Formula; Symmetry; System; experimental value; Theory; Compression modulus [GPa]
monoclinic Co6Cr8PdPt; P2/m, #10; on the lattice of Ti8Co6PdPt; -; r2SCAN; 89
tetragonal FeRh5; P4/mmm, #123; -; -; SevenNet-0 (machine-learned potential); 180
half-Heusler GaLiSi; -; -; -; r2SCAN; 66
cubic diamond (carbon); -; -; bulk modulus 443 GPa (diamond); LAK; 438
Ba2Pt3O8; C2/m; -; -; r2SCAN; 116
triclinic MoO40Sn3Ti16; P1, #1; -; -; r2SCAN; 198
Na2Fe2Co5Ni3P6; P-4m2; -; -; r2SCAN; 96
Sc5Sb4Se; I4/m; -; -; r2SCAN; 73